Simulation summary

Compound	Space group	Functional	Remark	Result
AgGa2AsTe2	I-4m2	WC	-	cell volume 333.3 Å³; number of formula units Z 2; volume per atom 27.77 Å³
SrPd2Si	Pmmn, no. 59	r2SCAN	-	unit-cell volume 170.0 Å³; number of formula units Z 2
Ni3O4	Cmmm, no. 65	SevenNet-0 (machine-learned potential)	not the ground state	volume of the conventional unit cell (Z = 2) 143.7 Å³
MnBeTe2	Cm, no. 8	MACE-MPA-0 (machine-learned potential)	not the ground state	unit cell volume (24 atoms) 661.5 Å³; volume per atom 27.56 Å³
Ca2La4Pb2ON	I4/mmm, no. 139	PBEsol	-	volume of the unit cell (20 atoms) 494.6 Å³; volume per atom 24.73 Å³
ZnAt2	P4_2/nmc, no. 137	PET-MAD-S 1.6+D3(BJ) (machine-learned potential)	-	unit-cell volume 228.5 Å³; number of formula units Z 2; volume per atom 38.09 Å³
Ga3Al7Se15	Cm, no. 8	r2SCAN	-	volume of the conventional unit cell 4348 Å³; number of formula units Z 4; volume per atom 43.48 Å³
LaLu3O4F4	Imm2, no. 44	PBEsol	-	cell volume 324.7 Å³; number of formula units Z 2
BaCa2LaNi	P4/mmm, no. 123	HISS	-	unit cell volume (Z = 1) 191.1 Å³
Nb3Zn	Pm-3n	BEEF-vdW	-	unit-cell volume 138.9 Å³; number of atoms in the cell 8
In2AlAsSb2	I-4m2, no. 119	r²SCAN+rVV10	-	cell volume V 366.6 Å³; number of formula units Z 2
Sr2OsBiO6	R-3, no. 148	MACE-MPA-0 (machine-learned potential)	-	unit cell volume (hexagonal axes, 30 atoms) 445.8 Å³; volume per atom 14.86 Å³
CsYZnSe3	Cmcm, no. 63	PBEsol	-	volume of the conventional unit cell (24 atoms) 700.3 Å³
Nb3VGa2C2	P3m1, no. 156	SevenNet-0 (machine-learned potential)	-	cell volume (Z = 1) 113.4 Å³; volume per atom 14.17 Å³
WSiC2	P3m1, no. 156	TPSS	-	conventional cell volume 46.72 Å³; number of atoms in the cell 4
Y5N4	R-3m, no. 166	vdW-DF3-opt2	-	volume of the conventional unit cell (hexagonal axes) 446.2 Å³; number of atoms in the cell 27; volume per atom 16.53 Å³
Ni2FeF7	P-1, no. 2	r²SCAN+U	-	cell volume V (Z = 8) 916.0 Å³; volume per atom 11.45 Å³
Sr2MgBr6	C2/m, no. 12	rev-vdW-DF2	-	unit cell volume (Z = 2) 529.2 Å³
Pd3Pt4Zn	C2/m, no. 12	r2SCAN	-	volume of the conventional unit cell 238.4 Å³; number of formula units Z 2
NaCl-type SrO	-	r²SCAN+rVV10	-	cell volume 135.8 Å³; number of formula units Z 4; volume per atom 16.98 Å³
TaNb2Mn3	P4/mmm, no. 123	r2SCAN	-	unit-cell volume 85.09 Å³; number of formula units Z 1; volume per atom 14.18 Å³
AuCu2VSe4	P-42m, no. 111	PBEsol+U	-	unit cell volume 184.3 Å³; number of atoms in the cell 8; volume per atom 23.04 Å³
MgPb4S2Se3	R3m, no. 160	PBEsol	-	conventional cell volume (hexagonal axes, Z = 3) 980.7 Å³
YInSe3	Cm, no. 8	r²SCAN+D3(BJ)	-	unit cell volume (10 atoms) 287.6 Å³; volume per atom 28.76 Å³
ordered Ge0.75Si0.25	Imm2, no. 44	PBEsol	-	volume of the conventional unit cell 351.4 Å³; number of atoms in the cell 16; volume per atom 21.96 Å³
AuCu3-type YbSn3	-	r2SCAN	-	unit-cell volume (4 atoms) 102.7 Å³
TaW2S4Te2	Cm, no. 8	r²SCAN+D3(BJ)	-	cell volume V 378.0 Å³; number of atoms in the cell 18
WAu5Zn2	Fmmm, no. 69	MACE-MPA-0 (machine-learned potential)	-	conventional cell volume 541.7 Å³; number of formula units Z 4
LiNiAl2	Fm-3m, no. 225	PBE	-	unit cell volume 205.0 Å³; number of formula units Z 4; volume per atom 12.81 Å³
CrRuSbO7	C222_1, no. 20	r²SCAN+U+rVV10	-	unit cell volume 1280 Å³; number of atoms in the cell 120
W	Im-3m, no. 229	r2SCAN	-	volume of the unit cell (2 atoms) 31.82 Å³
Bi2OS2	P4/nmm, no. 129	rev-vdW-DF2	-	cell volume (Z = 2) 219.7 Å³